First-principles data

trigonal SrBiAsO<sub>6</sub> (space group P312); AFQMC; cohesive energy 4.336 eV/atom
tetragonal BaSr<sub>4</sub>Ca (space group P4/mmm); r2SCAN meta-GGA; cohesive energy 1.86 eV/atom; density 2.65 g/cm³
monoclinic Ba<sub>8</sub>PN<sub>2</sub> (space group C2/m); r2SCAN+rVV10; cohesive energy 3.38 eV/atom; density 3.35 g/cm³
EuRh3B (space group Pm-3m); r2SCAN meta-GGA; cohesive energy 5.47 eV/atom; density 10.44 g/cm³
tetragonal BiGaO<sub>2</sub>S (space group P4mm); AFQMC; cohesive energy 4.182 eV/atom
CoTi2WN5 (space group P-1); r2SCAN meta-GGA; cohesive energy 6.04 eV/atom
CaCu5-type YCo<sub>5</sub>; r2SCAN meta-GGA; cohesive energy 4.70 eV/atom; density 7.71 g/cm³; vs experiment: density = 7.59 g/cm³ (hexagonal)